| compound | symmetry | functional | volume of the unit cell (hexagonal axes, Z = 3) [Å³] |
|---|---|---|---|
| rhombohedral PdPt2Te3Se3 | R3 | r2SCAN+rVV10 | 604.6 |